orthorhombic intermetallic PuCoAl (No. 38), (011)-oriented surface, Pu-terminated, with Co, Al and PuCoAl beneath
functional: DFT (r2SCAN)
local magnetic moment of the topmost Pu atoms: 4.85 Bohr magnetons
local magnetic moment of the topmost Co atoms: 0.87 Bohr magnetons

monoclinic silver zinc zirconium fluoride (Ag2ZnZr2F14) (No. 12), (100)-oriented surface, AgF3-terminated, with Zr beneath
functional: DFT (r2SCAN)
local magnetic moment of the topmost Ag atoms: 0.42 Bohr magnetons

tetragonal yttrium iron silicide (YFe2Si2) (No. 139), (101)-oriented surface, terminated by half a layer of Y, with Fe beneath
functional: DFT (r2SCAN)
local magnetic moment of the topmost Fe atoms: 2.50 Bohr magnetons

monoclinic gadolinium tantalum oxide (GdTa3O9) (No. 12), (100)-oriented surface, terminated by 2 Ta, with O beneath
functional: DFT (r2SCAN)
local magnetic moment of the topmost Gd atoms: 6.87 Bohr magnetons

rhombohedral strontium europium rhodium oxide (Sr3EuRhO6) (No. 167), (11-20)-oriented surface, terminated by 2 Sr, with 2 O beneath
functional: DFT (r2SCAN)
local magnetic moment of the topmost Eu atoms: 6.03 Bohr magnetons

hexagonal potassium molybdenum bromide (K3Mo2Br9) (No. 176), (0001)-oriented surface, K-terminated, with 3 Br beneath
functional: r2SCAN+U+rVV10
local magnetic moment of the topmost Mo atoms: 2.22 Bohr magnetons

UMoC2 (Pnma), (102) surface, ending in U over C, U and MoC2
functional: DFT (r2SCAN)
local magnetic moment of the topmost U atoms: 1.49 Bohr magnetons

Pb2CoWO6 (C2/m), (10-1) surface, ending in 2 O over O
functional: r2SCAN+U
local magnetic moment of the topmost Co atoms: 2.47 Bohr magnetons

rhombohedral manganese carbide (Mn3C2) (No. 167), (01-12)-oriented surface, Mn-terminated, with C beneath
functional: DFT (r2SCAN)
local magnetic moment of the topmost Mn atoms: 2.77 Bohr magnetons

orthorhombic rubidium cobalt sulfide (Rb2Co3S4) (No. 72), (110)-oriented surface, Rb-terminated, with 2 S beneath
functional: DFT (r2SCAN)
local magnetic moment of the topmost Co atoms: 2.06 Bohr magnetons

cubic intermetallic TiW (No. 227), (100)-oriented surface, TiW-terminated, with TiW beneath
functional: DFT (r2SCAN)
local magnetic moment of the topmost Ti atoms: 0.23 Bohr magnetons

monoclinic barium vanadium oxide (BaV4O9) (No. 13), (101)-oriented surface, terminated by half a layer of BaO5, with 2 O beneath
functional: r2SCAN+U
local magnetic moment of the topmost V atoms: 0.65 Bohr magnetons

Sr2Cu(AsO4)2 (C2/m), (001) surface, ending in O over O and Sr
functional: DFT (r2SCAN)
local magnetic moment of the topmost Cu atoms: 0.67 Bohr magnetons

monoclinic strontium copper platinum oxide (Sr3CuPtO6) (No. 15), (001)-oriented surface, terminated by half a layer of O, with half a layer of Pt, O, half a layer of O and Sr beneath
functional: DFT (r2SCAN)
local magnetic moment of the topmost Cu atoms: 0.47 Bohr magnetons

monoclinic K2MnP2S6 (No. 14), (010)-oriented surface, K-terminated, with S beneath
functional: r2SCAN+rVV10
local magnetic moment of the topmost Mn atoms: 4.37 Bohr magnetons

triclinic cobalt pyroborate (No. 2), (10-1)-oriented surface, O-terminated, with CoB beneath
functional: r2SCAN+U
local magnetic moment of the topmost Co atoms: 2.51 Bohr magnetons